{"compound": "C54 titanium digermanide", "method": "optPBE-vdW", "unit cell volume (Z = 8) [Å³]": 393.4, "volume per atom [Å³]": 16.39}
{"compound": "YZrZn2", "space_group": "Fm-3m", "method": "rev-vdW-DF2", "unit cell volume (16 atoms) [Å³]": 321.9}
{"compound": "LiEuAs", "space_group": "Pnma", "method": "PBE", "unit cell volume (12 atoms) [Å³]": 262.2, "volume per atom [Å³]": 21.85}
{"compound": "K3Cu8S8", "space_group": "Imm2", "method": "r2SCAN", "unit cell volume [Å³]": 711.0, "number of atoms in the cell": 38, "volume per atom [Å³]": 18.71}
{"compound": "FePtCu2", "space_group": "I-4m2", "method": "EAM (force field)", "unit cell volume [Å³]": 95.50, "number of formula units Z": 2}
{"compound": "LaSn2Ge2", "space_group": "P-3m1", "method": "MACE-MPA-0 (machine-learned potential)", "unit cell volume [Å³]": 135.2, "number of formula units Z": 1}
{"compound": "MgScPdSn", "space_group": "F-43m", "method": "r2SCAN+rVV10", "volume of the conventional unit cell [Å³]": 306.8, "number of atoms in the cell": 16}
{"compound": "HfIr2Cu", "space_group": "P4/mmm", "method": "LDA", "unit cell volume [Å³]": 57.18, "number of atoms in the cell": 4}
{"compound": "Ta5Au", "space_group": "C2/m", "method": "PET-MAD-S 1.6 (machine-learned potential)", "cell volume (12 atoms) [Å³]": 214.1}
{"compound": "Ge4SSeTe2", "space_group": "P2/m", "method": "optB88-vdW", "unit cell volume [Å³]": 200.8, "number of atoms in the cell": 8}
{"compound": "MnSbTe3", "space_group": "C2/m", "method": "rev-vdW-DF2", "conventional cell volume [Å³]": 582.3, "number of formula units Z": 4, "volume per atom [Å³]": 29.12}
{"compound": "Cd3Zn3SeTe5", "space_group": "P3m1", "method": "PET-MAD-S 1.6 (machine-learned potential)", "unit-cell volume (12 atoms) [Å³]": 369.3, "volume per atom [Å³]": 30.78}
{"compound": "Ca3Cu3As2Sb", "space_group": "P-62m", "method": "MACE-MPA-0 (machine-learned potential)", "cell volume (9 atoms) [Å³]": 180.9}
{"compound": "Hg3Sb2F12", "space_group": "C2", "method": "r2SCAN+D4", "conventional cell volume (34 atoms) [Å³]": 622.9}
{"compound": "Zn3HgW2O8", "space_group": "P1", "method": "MACE-MPA-0+D3(BJ) (machine-learned potential)", "conventional cell volume [Å³]": 203.8, "number of atoms in the cell": 14}
{"compound": "YLuZrP3", "space_group": "Cmcm", "method": "HISS", "cell volume V (24 atoms) [Å³]": 489.7, "volume per atom [Å³]": 20.40}
{"compound": "triclinic disilver dimolybdate", "method": "PBE+D3", "volume of the unit cell [Å³]": 295.9, "number of formula units Z": 2}
{"compound": "Sr2Cu2ZnO2S2", "space_group": "I4/mmm", "method": "AM05", "volume of the unit cell (Z = 2) [Å³]": 278.0}
{"compound": "barium diiodide", "space_group": "P-3m1", "method": "r2SCAN+rVV10", "cell volume [Å³]": 153.5, "number of atoms in the cell": 3, "volume per atom [Å³]": 51.17}
{"compound": "SrCu2O2", "space_group": "I41/amd", "method": "PBE+D4", "conventional cell volume [Å³]": 298.2, "number of formula units Z": 4, "volume per atom [Å³]": 14.91}
{"compound": "Nb3As", "space_group": "Pm-3n", "method": "r2SCAN", "unit-cell volume (8 atoms) [Å³]": 134.6, "volume per atom [Å³]": 16.82}
{"compound": "praseodymium orthogallate", "space_group": "Pnma", "method": "r2SCAN", "cell volume V [Å³]": 233.8, "number of formula units Z": 4, "volume per atom [Å³]": 11.69}
{"compound": "HfSnSe4", "space_group": "P2/m", "method": "r2SCAN+D3(BJ)", "cell volume [Å³]": 155.8, "number of formula units Z": 1, "volume per atom [Å³]": 25.97}
{"compound": "InGa5ScSb7", "space_group": "R3m", "method": "SG4", "conventional cell volume (hexagonal axes, 42 atoms) [Å³]": 1265}
{"compound": "K4PaTa3O12", "space_group": "Im-3m", "method": "r2SCAN", "volume of the conventional unit cell [Å³]": 545.6, "number of atoms in the cell": 40}
{"compound": "sodium tetrasilicate", "space_group": "P-421m", "method": "r2SCAN+rVV10", "volume of the unit cell (Z = 4) [Å³]": 825.6}
{"compound": "Sr2RhIr", "space_group": "Amm2", "method": "r2SCAN", "cell volume V (8 atoms) [Å³]": 221.7, "volume per atom [Å³]": 27.71}
{"compound": "LaCoAl5", "space_group": "P4/mmm", "method": "PBEsol", "conventional cell volume [Å³]": 127.1, "number of atoms in the cell": 7}
{"compound": "Zr16Au17In15", "space_group": "I-43m", "method": "r2SCAN", "conventional cell volume (Z = 2) [Å³]": 2160}
{"compound": "Sr2ZrCN4", "space_group": "C2/m", "method": "PBE", "cell volume V [Å³]": 223.3, "number of atoms in the cell": 16, "volume per atom [Å³]": 13.96}
{"compound": "Mo2O3(PO4)2", "space_group": "Pnma", "method": "r2SCAN", "unit cell volume [Å³]": 802.2, "number of formula units Z": 4}
{"compound": "zinc germanium dinitride", "space_group": "P-6m2", "method": "PBE+D3(BJ)", "cell volume V (4 atoms) [Å³]": 51.84}